Compound & Symmetry & Functional & Net magnetic moment [μB/formula unit] \\
\hline
Eu3Ga8 & Immm & r2SCAN & 21.03 \\
FeTiSbO6 & P42nm & r2SCAN+U & 0.00 \\
Sc6WO12 & R-3 & r2SCAN+rVV10 & 0.00 \\
Li3CuO2 & Ibam & r2SCAN & 0.00 \\
B2 MnNi & - & LDA & 4.26 \\
Na4VO4 & P-1 & r2SCAN+U & 0.00 \\
Sr2ZnSi & Amm2 & r2SCAN & 0.23 \\
CsVF4 & Pmmn & PBE+U & 0.00 \\